First-principles data

tetragonal Ca2Pt4GeSb3 (P-4m2) was studied in r2SCAN, where its average Bader charge of Ca equals 1.47 e, its average Bader charge of Pt equals -1.09 e, its average Bader charge of Ge equals 0.28 e and its average Bader charge of Sb equals 0.38 e.
Within r2SCAN, Ta2CoP (Amm2) is found to have an average Bader charge of Ta of 1.16 e, an average Bader charge of Co of -0.85 e and an average Bader charge of P of -1.48 e.
Within r2SCAN, monoclinic Au3Sb2 (C2/c) is found to have an average Bader charge of Au of -0.41 e and an average Bader charge of Sb of 0.61 e.
triclinic CuP15 (P-1) was studied in r2SCAN+rVV10, where its average Bader charge of Cu equals 0.33 e and its average Bader charge of P equals -0.02 e.
Within r2SCAN+U, Tutton's salt Rb2Fe(SO4)2·6H2O is found to have an average Bader charge of Rb of 0.91 e, an average Bader charge of Fe of 1.55 e, an average Bader charge of H of 0.64 e, an average Bader charge of S of 4.06 e and an average Bader charge of O of -1.37 e.
orthorhombic Mg3Ga6Al (Immm) was studied in r2SCAN, where its average Bader charge of Mg equals 1.53 e, its average Bader charge of Ga equals -0.87 e and its average Bader charge of Al equals 0.60 e.
monoclinic Na2NiF5 (C2/c) was studied in r2SCAN+U, where its average Bader charge of Na equals 0.91 e, its average Bader charge of Ni equals 1.75 e and its average Bader charge of F equals -0.71 e.
Within r2SCAN+rVV10, triclinic C11H9Cl2N3O (P-1) is found to have an average Bader charge of C of 0.36 e, an average Bader charge of H of 0.07 e, an average Bader charge of O of -1.17 e, an average Bader charge of N of -1.00 e and an average Bader charge of Cl of -0.22 e.